Computed values

PdTl₂Se₂ (space group Pbam) | rev-vdW-DF2 | density 8.66 g/cm³ | energy above competing phases -2 meV/atom
PbRhZr (space group F4̄3m) | DFT (r2SCAN) | density 10.11 g/cm³ | energy above competing phases 32 meV/atom | cohesive energy 5.20 eV/atom | states at Fermi level 1.56 per eV per atom
AuZnKS₂ (space group Cmme) | r²SCAN+rVV10 | density 5.16 g/cm³ | energy above competing phases 38 meV/atom | cohesive energy 3.37 eV/atom
AlFe₂Si (space group Fm3̄m) | DFT (r2SCAN) | density 6.48 g/cm³ | energy above competing phases 33 meV/atom | cohesive energy 4.64 eV/atom | states at Fermi level 0.63 per eV per atom
ordered Cs₀.₅Na₀.₅AgTe (space group I4/mcm) | DFT (r2SCAN) | density 4.90 g/cm³ | energy above competing phases 63 meV/atom | cohesive energy 2.67 eV/atom
NaB₅C (space group P4/nmm) | DFT (PBE) | density 2.19 g/cm³ | energy above competing phases -67 meV/atom | cohesive energy 5.89 eV/atom
CaLiC₂N (space group Cm), no spin | DFT (r2SCAN) | density 2.26 g/cm³ | cohesive energy 5.29 eV/atom
ordered Rb₀.₅Na₀.₅Br (space group R3̄m) | r²SCAN+rVV10 | density 3.45 g/cm³ | energy above competing phases 29 meV/atom | cohesive energy 3.10 eV/atom
tantala (space group I4₁/amd) | DFT (r2SCAN) | density 7.60 g/cm³ | energy above competing phases -109 meV/atom | cohesive energy 7.39 eV/atom [observed: Ta2O5 (phase not stated): cohesive energy 7.16 eV per atom (atomization enthalpy at 298 K, from measured heats, thermochemical cycle); Ta2O5 (α, orthorhombic (low)): density 8.3 g/cm³]
vanadium dioxide (space group Pca2₁) | DFT (PBE) | density 5.09 g/cm³ | energy above competing phases 180 meV/atom | cohesive energy 6.07 eV/atom | states at Fermi level 0.19 per eV per atom [observed: VO2 (P21/c): density 4.65 g/cm³; VO2 (monoclinic, P21/c): cohesive energy 5.9241 eV per atom (0 K)]
Au₄ThCs (space group R3̄m) | DFT (r2SCAN) | density 10.02 g/cm³ | cohesive energy 3.87 eV/atom | states at Fermi level 0.536 per eV per atom
Rb2Cd5Sn3 (space group I4/mmm) | DFT (r2SCAN) | density 5.68 g/cm³ | energy above competing phases 83 meV/atom | cohesive energy 1.77 eV/atom | states at Fermi level 0.37 per eV per atom